First-principles data

| Crystal | Space group | System | Functional | Atomization energy per atom [eV atom⁻¹] |
|---|---|---|---|---|
| Cr5Si3 | I4/mcm | - | r2SCAN | 4.11 |
| Cl3 Ta1 | C2/m | - | r2SCAN+rVV10 | 4.57 |
| C6 Cr1 O6 | Pnma | on the r2SCAN+rVV10 structure | diffusion Monte Carlo | 5.67 |
| Pb3 Y5 | P6₃/mcm | - | r2SCAN+rVV10 | 4.64 |